Computed values

YCsS2 (No. 166) / r2SCAN+rVV10 / net magnetization: 0.0 μB per atom